First-principles data

cubic perovskite BaRuO3 in Pm-3m; DFT-PBEsol; unit cell volume (5 atoms): 62.82 Å³
ThNa<sub>2</sub>As<sub>2</sub> in P-3m1; PBEsol+D4+SOC; volume of the conventional unit cell: 126.6 Å³; number of formula units Z: 1
Al<sub>4</sub>P<sub>3</sub>As in Amm2; SevenNet-l3i5 (machine-learned potential); unit cell volume: 342.2 Å³; number of atoms in the cell: 16
RuAs<sub>4</sub> in P-1; DFT-PBEsol; unit cell volume (15 atoms): 280.7 Å³
B2 RuSi; DFT-r2SCAN; unit cell volume (2 atoms): 24.70 Å³
GaSb<sub>4</sub>P<sub>2</sub>As<sub>3</sub> in Imm2; DFT-PBEsol; unit-cell volume: 543.7 Å³; number of atoms in the cell: 20
K2HfTaO6 in P4/mmm; MACE-MPA-0 (machine-learned potential); unit cell volume: 138.5 Å³; number of formula units Z: 1
Ir<sub>2</sub>La<sub>4</sub>Ge in I-42d; DFT-r2SCAN; unit cell volume (28 atoms): 762.7 Å³